monoclinic TmSeO3F in P2_1/c, monoclinic / r2SCAN meta-GGA / isochoric specific heat at 298 K: 0.372 J/(g K)
monoclinic Cs2H6TeO6Cl2 in P2_1/c, monoclinic / r2SCAN meta-GGA / isochoric specific heat at 298 K: 0.471 J/(g K)
tetragonal MgAs4 in P4_12_12, tetragonal / r2SCAN meta-GGA / isochoric specific heat at 298 K: 0.359 J/(g K)
orthorhombic MgSrBaAsP in Cmc2_1, orthorhombic / r2SCAN+rVV10 / isochoric specific heat at 298 K: 0.332 J/(g K)
monoclinic Mg2Ge3O8 in C2/m, monoclinic / r2SCAN meta-GGA / isochoric specific heat at 298 K: 0.575 J/(g K)
orthorhombic MoO2F2 in Cmcm, orthorhombic / r2SCAN+rVV10 / isochoric specific heat at 298 K: 0.559 J/(g K)
tetragonal Au2SrF8 in I422, tetragonal / r2SCAN meta-GGA / isochoric specific heat at 298 K: 0.366 J/(g K)
monoclinic Zn2HgSe3 in Cc, monoclinic / r2SCAN+rVV10 / isochoric specific heat at 298 K: 0.252 J/(g K)
triclinic C16H18Cs2N4O12V2 in P-1, triclinic / r2SCAN+rVV10 / isochoric specific heat at 298 K: 0.744 J/(g K)
triclinic Fe10O11 in P-1, triclinic / r2SCAN+U / isochoric specific heat at 298 K: 0.590 J/(g K)
cubic CoF2 in Pa-3, cubic / r2SCAN+U / isochoric specific heat at 298 K: 0.659 J/(g K)
Ca3Si2O7 in Ima2 / r2SCAN meta-GGA / isochoric specific heat at 298 K: 0.728 J/(g K)
orthorhombic Mn2PO4Cl in Pna2_1, orthorhombic / r2SCAN+U / isochoric specific heat at 298 K: 0.612 J/(g K)
orthorhombic NbAg3Te2S2 in Cmm2, orthorhombic / r2SCAN+rVV10 / isochoric specific heat at 298 K: 0.255 J/(g K)
cubic Bi5La3O12 in I-43m, cubic / r2SCAN meta-GGA / isochoric specific heat at 298 K: 0.255 J/(g K)
BaPd2O3 in I41/amd / r2SCAN meta-GGA / isochoric specific heat at 298 K: 0.305 J/(g K)